[SevenNet-0 (machine-learned potential)] Zr4V3CrGe4 (C2/m) (remark: doubtful: the cell and its end members may not have kept one structure): energy of mixing from ZrVGe and ZrCrGe in the I4/mmm structure = -7.322 meV/atom